Computed values

compound & space group & functional & remark & result \\
\hline
Y$_3$Sc$_3$SiSe$_3$S$_2$ & P1, #1 & PBEsol & - & cell volume V 247.8 Å³; number of atoms in the cell 12 \\
Mn$_2$GeO$_6$ & Pmma, #51 & r2SCAN & - & volume of the conventional unit cell (36 atoms) 331.9 Å³; volume per atom 9.220 Å³ \\
Co$_4$Ir$_2$Ni$_3$ & C2/m, #12 & LDA & doubtful & cell volume (18 atoms) 195.1 Å³ \\
KPF$_6$ & R-3, #148 & r2SCAN0 & - & conventional cell volume (hexagonal axes) 307.2 Å³; number of formula units Z 3 \\
2H-SnS$_2$ & P-3m1, #164 & MACE-MPA-0 (a learned potential that was trained on PBE), at its own relaxed structure and not DFT's & - & unit cell volume (3 atoms) 74.13 Å³ \\
MgCdGe$_2$As$_4$ & I-4, #82 & vdW-DF2 & - & cell volume 451.1 Å³; number of formula units Z 2 \\
KCoFeF7 & Imma & r2SCAN+U & - & volume of the unit cell (40 atoms) 611.6 Å³ \\
LaPdP & P6$_3$/mmc, #194 & r2SCAN & - & unit-cell volume 126.7 Å³; number of atoms in the cell 6; volume per atom 21.12 Å³ \\
open-framework Si (Si24) & - & PBEsol & - & volume of the unit cell 517.6 Å³; number of atoms in the cell 24 \\
W$_4$Nb & P-1, #2 & PET-OMat-S (machine-learned potential) & - & unit cell volume 82.65 Å³; number of atoms in the cell 5 \\
L12 TiCo$_3$ & - & LDA & - & cell volume 43.52 Å³; number of atoms in the cell 4 \\
CaZnSi & P6$_3$/mmc, #194 & r2SCAN & - & unit cell volume (Z = 4) 255.2 Å³ \\
EuFe$_2$Br$_8$ & C2/m, #12 & r2SCAN+U+rVV10 & - & unit-cell volume (22 atoms) 727.8 Å³ \\
Rb2NaLiS2 & P-4m2 & vdW-DF-cx & - & cell volume (6 atoms) 153.7 Å³ \\
Li$_4$Ho$_3$ScTe$_8$ & P-3m1, #164 & r2SCAN+rVV10 & - & conventional cell volume (Z = 1) 437.3 Å³ \\
Mn$_2$CrSe$_6$ & C2/m, #12 & rev-vdW-DF2 & - & volume of the unit cell 359.7 Å³; number of atoms in the cell 18; volume per atom 19.98 Å³ \\